Within r2SCAN, tantalum iron boride (Ta₂FeB₂) [P4/mbm] is found to have a bulk modulus of 272 GPa.